Simulation summary

Compound & Symmetry & Method & Result \\
\hline
Ga$_{5}$PAs$_{2}$Sb$_{2}$ & Imm2, #44 & DFT (PBEsol) & cell volume 487.0 Å³; number of formula units Z 2; volume per atom 24.35 Å³ \\
Al$_{3}$AuSr & I4mm, #107 & DFT (r2SCAN) & cell volume 214.1 Å³; number of atoms in the cell 10 \\
Co$_{2}$Ti & C2/m, #12 & PET-OMat-S (machine-learned potential) & cell volume (12 atoms) 144.6 Å³ \\
AuAgBa$_{4}$O$_{4}$F$_{2}$ & C2/m, #12 & hybrid DFT (HSE06) & cell volume 547.1 Å³; number of atoms in the cell 24 \\
Pt$_{3}$PbCaO$_{8}$ & R3m, #160 & PET-OMat-S (machine-learned potential) & cell volume (hexagonal axes) 559.9 Å³; number of atoms in the cell 39 \\
AlFeF$_{5}$ & Immm, #71 & r²SCAN+U & cell volume 165.3 Å³; number of formula units Z 2; volume per atom 11.81 Å³ \\
GaPd$_{5}$ & C2/m, #12 & DFT (r2SCAN) & cell volume 177.2 Å³; number of atoms in the cell 12 \\
Mn$_{4}$SiTe$_{2}$ & I4/mmm, #139 & r²SCAN+rVV10 & cell volume (Z = 2) 322.7 Å³ \\
Cu$_{3}$PtAg$_{4}$ & C2/m, #12 & DFT (r2SCAN) & cell volume 240.0 Å³; number of formula units Z 2 \\
Al$_{20}$Cu$_{3}$Sb$_{21}$ & P1, #1 & DFT (r2SCAN) & cell volume 1240 Å³; number of formula units Z 1 \\
Al$_{3}$CuIn$_{3}$Ge$_{2}$ & P-62m, #189 & MS-PBEl & cell volume 173.5 Å³; number of atoms in the cell 9 \\
Pb$_{4}$ZnSe$_{4}$S$_{4}$ & R3m, #160 & RPBE & cell volume (hexagonal axes, Z = 3) 1205 Å³; volume per atom 30.90 Å³ \\
AlZnCo$_{2}$Pd$_{2}$Ti$_{2}$ & P-4m2, #115 & DFT (r2SCAN) & cell volume 107.1 Å³; number of formula units Z 1 \\
CsKS & P42/mmc & hybrid DFT (HSE06) & cell volume 242.9 Å³; number of atoms in the cell 6 \\
Mo$_{2}$Ta$_{2}$CN & P-3m1, #164 & r²SCAN+SOC & cell volume (Z = 1) 78.33 Å³; volume per atom 13.05 Å³ \\
Sn$_{4}$AuRb$_{3}$ & Pmmn, #59 & MACE-MPA-0+D3(BJ) (machine-learned potential) & cell volume (Z = 2) 601.4 Å³ \\
VRuAlO$_{5}$ & P2/c, #13 & r²SCAN+U & cell volume 307.5 Å³; number of atoms in the cell 32 \\
D023 zirconium trialuminide & I4/mmm, #139 & EAM (force field) & cell volume (Z = 4) 295.6 Å³ \\
Os$_{2}$Ge$_{3}$ & Pbcn, #60 & DFT (r2SCAN) & cell volume (40 atoms) 616.4 Å³ \\
bismuth orthoniobate & Cmmm, #65 & DFT (PBE) & cell volume (12 atoms) 173.4 Å³ \\
Cu$_{2}$Mo & I4/mmm, #139 & PET-OMat-S (machine-learned potential) & cell volume (6 atoms) 78.81 Å³ \\
PrCoSn3 & I4mm & DFT (r2SCAN) & cell volume 235.2 Å³; number of formula units Z 2 \\
Zn$_{2}$IrAg & I-4m2, #119 & r²SCAN+SOC & cell volume 116.7 Å³; number of atoms in the cell 8; volume per atom 14.59 Å³ \\
NiCuIr$_{4}$W$_{2}$ & P4/nmm, #129 & DFT (PBEsol) & cell volume (Z = 2) 219.4 Å³ \\